First-principles data

[BEEF-vdW] B4Ce (space group P4/mbm): energy of formation = -0.62 eV per atom
[Meep, on r2SCAN] AlCu4Pr (space group Cmmm): wire-grid extinction ratio at 365 nm = 20.6 dB, wire-grid transmittance at 365 nm = 65 %
[r2SCAN] Ba3O6W (space group Fm-3m) (remark: has imaginary modes; without LO-TO splitting): top optical phonon = 850 cm⁻¹
[r2SCAN] RhY4 (space group Pm): mean Bader charge (Y) = 0.74 e, mean Bader charge (Rh) = -2.97 e
[HSE06] GeTa (space group P213), (001)-oriented surface, 10.2 Å thick: work function = 4.18 eV
[r2SCAN+rVV10] rhombohedral Bi (space group R-3m): bulk modulus = 35 GPa [measured: bulk modulus = 31.5 GPa (I)]
[r2SCAN+U] In2V0.5Ti0.5O5 (space group Pnma), randomly mixed alloy: mixing energy = 0.0 meV/atom, interaction parameter = 0.001 eV per shared site, net spin moment = 0.06 μB/atom, density = 6.31 g/cm³, volume above Vegard's law = 0.0 %
[r2SCAN shifted to the HSE06 gap] La10S19 (space group P42/n): refractive index at long wavelengths = 2.68, electronic permittivity = 7.21, refractive index at 589 nm = 2.94, birefringence at long wavelengths = 0.149, birefringence at 589 nm = 0.238, onset of direct absorption at 1 per μm = 2.55 eV
[r2SCAN] MgRhGe (space group Pnma): absorption of a small sphere in water (400 to 700 nm) = 18 μm²/μm³, absorption of a small sphere in water (700 to 1350 nm) = 5.2 μm²/μm³
[r2SCAN+rVV10] Cl4Cs2I2Os (space group I4/mmm): volume = 32.8 Å³ per atom
[r2SCAN] Ba3Cu4As4 (space group C2/m): density = 6.14 g/cm³, energy above competing phases = 21 meV/atom, cohesive energy = 3.77 eV/atom, states at Fermi level = 0.16 per eV per atom
[optB88-vdW] CuPdSe2Te2 (space group P2/m), superlattice with a 1 + 1 repeat: density of states within about 0.4 eV of the Fermi level = 0.544 states/eV per atom
[LDA] VCl3 (space group P-31m), neutral Cl vacancy, 24-atom cell, V-rich (remark: doubtful: it includes the strain energy of another functional's geometry): defect formation energy = 1.01 eV
[PBEsol] Cu2O6SnTi (space group Pmm2) (remark: not the ground state; doubtful: it includes the strain energy of another functional's geometry): energy of formation = -1.49 eV per atom
[PBEsol] O2Si (space group C2221), pressure: 6 GPa (remark: doubtful: two programs disagree under PBEsol): mean linear thermal expansion coefficient at 300 K = 8.944 10⁻⁶/K, mean Grüneisen parameter at 300 K = 0.634 [measured: O2Si (amorphous) at ambient pressure: linear thermal expansion coefficient = 0.5 10⁻⁶/K (298 K); O2Si (α-quartz, P3121) at ambient pressure: Grüneisen parameter = 0.667 (293 K, from measured expansion, bulk modulus and heat capacity)]
[LDA] CdKNaS4Sn (space group I-4) (remark: doubtful: it relaxed to a cell whose proportions differ from the given one's by over 8%): hole mass (harmonic mean over directions) = 0.776 m_e
[r2SCAN+rVV10] Bi3Pt2Sb (space group P21), antimony-121 Mössbauer spectra: isomer shift against InSb (Sb) = -0.40 mm/s, quadrupole coupling (Sb) = -2.08 mm/s, field gradient Vzz (Sb) = 4.74 ×10²¹ V/m², field gradient's asymmetry (Sb) = 0.34
[r2SCAN + SOC] Co2CuSc2 (space group P4/mbm): orbital moments (spins along c, Sc) = -0.003 μB, orbital moments (spins along c, Co) = 0.048 μB, orbital moments (spins along a, Sc) = -0.003 μB, orbital moments (spins along a, Co) = 0.055 μB
[r2SCAN] Y2NiSb (space group Amm2): field gradient Vzz (Ni) = 0.92 ×10²¹ V/m², field gradient's asymmetry (Ni) = 0.77, quadrupole coupling size (Ni) = 3.58 MHz, highest NQR line (Ni) = 1.96 MHz, field gradient Vzz (Sb) = -6.39 ×10²¹ V/m², field gradient's asymmetry (Sb) = 0.28
[r2SCAN] LaPdSc2 (space group P4/mmm): states at the Fermi level per eV per atom of its element (La 5d) = 0.56, states at the Fermi level per eV per atom of its element (La 4f) = 0.081, states at the Fermi level per eV per atom of its element (Sc 3d) = 0.52, states at the Fermi level per eV per atom of its element (Pd 4d) = 0.10
[r2SCAN] AgBi3O6 (space group Cmc21): resistivity times mean free path along worst axis = 411 ×10⁻¹⁶ Ω m²
[PBEsol + SOC] As2Pt2SrY (space group P63/mmc): electron phonon coupling lambda = 0.47, three lowest branches share of lambda = 13 %, superconducting temperature = 0.56 K, superconducting temperature anisotropic = 0.61 K, superconducting temperature by McMillan's formula = 0.64 K, superconducting temperature by Allen and Dynes formula = 0.65 K
[r2SCAN+U] Ag3F6Ni (space group P21/c): mean Bader basin volume (Ag) = 17.3 Å³, mean Bader basin volume (Ni) = 8.4 Å³, mean Bader basin volume (F) = 12.3 Å³
[r2SCAN+rVV10] C14H10O2 (space group P-1): energy above hull = 193 meV/atom, cohesive energy = 5.40 eV/atom, density = 1.47 g/cm³
[r2SCAN] CrCuHfS4 (space group P21/m): plasma frequency = 1.31 eV, rms Fermi velocity = 2.30 ×10⁵ m/s, resistivity times mean free path = 73.3 ×10⁻¹⁶ Ω m², lowest plasma frequency = 0.37 eV, highest plasma frequency = 1.66 eV, resistivity times mean free path along best axis = 49.6 ×10⁻¹⁶ Ω m²
[HSE06] AgLaO12P4 (space group P21/c): computed band gap = 5.77 eV
[r2SCAN+rVV10] Se6Sn2Ti (space group C2/m) (remark: doubtful: the gap is so narrow that the bands may be crossed or inverted): computed smallest direct gap = 0.439 eV
[r2SCAN + SOC] B3Ca5FO9 (space group Cm), valence-band holes: Seebeck coefficient at 300 K (doping 1e+18 per cm³) = 707 μV/K, Seebeck coefficient at 300 K (doping 1e+19 per cm³) = 509 μV/K, Seebeck coefficient at 300 K (doping 1e+20 per cm³) = 313 μV/K, Seebeck coefficient at 300 K (doping 1e+21 per cm³) = 126 μV/K
[PBEsol] CaMgSe2 (space group R-3m): lowest optical phonon at the zone centre (negative if imaginary) = 116.4 cm⁻¹, mean electronic relative permittivity = 6.240, mean lattice thermal conductivity at 300 K = 6.470 W/(m K), lattice thermal conductivity across the c axis at 300 K = 6.088 W/(m K), lattice thermal conductivity along the c axis at 300 K = 7.234 W/(m K), mean lattice thermal conductivity at 300 K with a single isotope of each element = 6.745 W/(m K)
[HSE06 + SOC] beta-SnS (space group Cmcm): undoped conductivity over relaxation time (c, 300 K) = 5.6e-05 ×10¹⁸ per Ω m s, undoped conductivity over relaxation time (c, 600 K) = 0.030 ×10¹⁸ per Ω m s, undoped conductivity over relaxation time (c, 900 K) = 0.32 ×10¹⁸ per Ω m s
[PBEsol] ferroelectric LiNbO3 (space group R3c), -0.5% (0001) biaxial strain: lowest optical phonon at the zone centre (negative if imaginary) = 151.4 cm⁻¹, mean lattice thermal conductivity at 300 K = 4.510 W/(m K), lattice thermal conductivity across the c axis at 300 K = 4.105 W/(m K), lattice thermal conductivity along the c axis at 300 K = 5.319 W/(m K), mean lattice thermal conductivity at 300 K with a single isotope of each element = 4.518 W/(m K) [measured: unstrained LiNbO3 (R3c): thermal conductivity = 0.042 W/(cm K) (300 K), thermal conductivity = 4.5 W/(m K) (single crystal, in the basal plane, 300 K), thermal conductivity = 4.4 W/(m K) (single crystal, along c, 300 K)]
[r2SCAN] MoIr2Zn2 (space group Cmmm): field gradient Vzz (Zn) = -1.27 ×10²¹ V/m², field gradient's asymmetry (Zn) = 0.45